Computed values

r2SCAN+rVV10 run on BaNiGa [C2/m] finished: bulk modulus = 20 GPa
r2SCAN+rVV10 run on AgCSO3F3 [R-3] finished: bulk modulus = 17 GPa